crystal, symmetry, functional, result
uranium palladium germanide (UPd2Ge2), "I4/mmm, tetragonal", BEEF-vdW, unit-cell volume (10 atoms) 189.0 Å³
bismuth thorium nitride (BiTh2N2), "I4/mmm, tetragonal", r²SCAN+rVV10, unit cell volume (10 atoms) 230.5 Å³
Rb2TcBr4Cl2, "I4/mmm, tetragonal", r²SCAN+rVV10, conventional cell volume 536.9 Å³; number of formula units Z 2
Sr2CoInO5, Cmc21, r²SCAN+U, cell volume 488.5 Å³; number of formula units Z 4